tetragonal Ag2MgSnS4 (I-4, tetragonal), N_S defect
functional: r²SCAN with HSE06 band edges
E_ZPL (electron capture, initial charge 0): 1.06 eV
relaxation energy for electron capture in charge state 0: 0.21 eV
mean phonon energy Eph for capture of an electron by the 0 charge state: 39 meV
Huang–Rhys factor (lower bound) for electron capture in the 0 charge state: 5.4
classical CC-diagram barrier to nonradiative electron trapping by a defect of charge 0: 0.86 eV
peak photon energy emitted if electron capture by the 0 charge state is radiative: 0.85 eV

GeTa2O6 (Cc), Cl on O's site, site 4a at 0.42 0.42 0.08
functional: r²SCAN with HSE06 band edges
zero-phonon line for hole capture in charge state 0: 2.72 eV
relaxation energy E_rel (hole capture, initial charge 0): 0.87 eV
average phonon energy for hole capture in charge state 0: 74 meV
lower bound on the Huang–Rhys factor S for hole capture in charge state 0: 11.8
classical hole capture barrier (q = 0): 0.99 eV
vertical emission energy for radiative hole capture by the 0 state: 1.85 eV